Calculated properties

[r2SCAN+rVV10] Au(111) on a zinc blende-type BN(110) substrate (remark: this method failed its lab check): interface separation energy = 0.57 J/m^2, interfacial work of adhesion (bounded above by 2γ of the metal) = 0.57 J/m^2, wetting angle = 122 degrees; vs measured: Au on BN (cubic): work of adhesion = 0.189 J/m² (polycrystal, liquid metal, high pressure high temperature contact, from solidified droplets, wetting angle)
[r2SCAN meta-GGA] Sc₃Ir₂Pt [No. 123]: bulk modulus = 170 GPa
[HISS] TaRu₃Al₂ [No. 123] (remark: without LO-TO splitting): top zone-centre optical mode = 404 cm⁻¹
[r2SCAN meta-GGA] Mg₆TiO₈(100) surface [No. 225]: surface energy = 1.06 J/m^2
[r2SCAN+U] Sr₃Mn₂FeO₉ [No. 164], calculated at 300 K (remark: metallic, and in good metals electrons carry most of the heat; the lattice part leaves out scattering by electrons, so may be too high): phonon thermal conductivity (κ_ph) = 5.9 W/m·K, lattice thermal conductivity κ_l in the absence of isotopic disorder = 6.0 W/m·K, lattice thermal conductivity at a grain size of 100 nm = 4.7 W/m·K, phononic thermal diffusivity = 2.0 mm²/s, isochoric heat capacity per unit volume = 2.97 MJ/(m³ K), C_v-weighted anharmonic phonon linewidth as % of frequency = 2.6
[r2SCAN+rVV10] PdGe₂Te₄ [No. 166]: Pd 4d contribution to N(E_F) in states per eV per Pd atom = 0.56, Ge 4s contribution to N(E_F) in states per eV per Ge atom = 0.080, Ge 4p contribution to N(E_F) in states per eV per Ge atom = 0.15, Te 5s contribution to N(E_F) in states per eV per Te atom = 0.043, Te 5p contribution to N(E_F) in states per eV per Te atom = 0.44
[r2SCAN meta-GGA] ScRuPtGa [No. 216]: Sc 3d electron count per atom (filled states) = 1.9, Sc 3d-band center vs. E_F (occupied states) = -3.14 eV, Ru 4d electron count per atom (filled states) = 7.5, Ru 4d-band center vs. E_F (occupied states) = -2.31 eV, Pt 5d electron count per atom (filled states) = 8.9, Pt 5d-band center vs. E_F (occupied states) = -4.42 eV
[r2SCAN meta-GGA] Mg2InSi [P21/m]: In 5s electron count per atom (filled states) = 1.4, In 5s-band center vs. E_F (occupied states) = -5.58 eV, In 5p electron count per atom (filled states) = 2.6, In 5p-band center vs. E_F (occupied states) = -3.45 eV, Si 3p electron count per atom (filled states) = 3.8, Si 3p-band center vs. E_F (occupied states) = -2.97 eV